Computed values

| Crystal | Method | Remark | Kubo-Greenwood resistivity at 300 K [μΩ·cm] |
|---|---|---|---|
| amorphous Mo50Si50 | r²SCAN | a learned potential made the glass | 230 |
| a-Zr-Ni-Mo (22 at.% Ni and 6 at.% Mo, balance Zr) | r²SCAN | a learned potential made the glass | 153 |
| amorphous Mo74Si26 | r²SCAN | a learned potential made the glass | 153 |